DFT results

We ran DFT (r2SCAN) on CuHg2AlSe4 [Cm, #8] (uniaxial [001] strain of +2%) (remark: doubtful) and found that its longest Cu–neighbour distance in the first coordination sphere is 2.898 Å.
When HfScCu2Si2 [P21/m, #11] (+2.4% isotropic strain within the (100) plane) is calculated with DFT (r2SCAN), the longest Cu–neighbour distance in the first coordination sphere is 3.058 Å and the lattice strain perpendicular to the (100) planes is -1.551 %.
We ran r2SCAN+D3(BJ) on CuInI4 [C2/m, #12] (under 4 GPa) and found that its longest Cu–neighbour distance in the first coordination sphere is 2.804 Å and its ΔV/V0 is -12.41 %.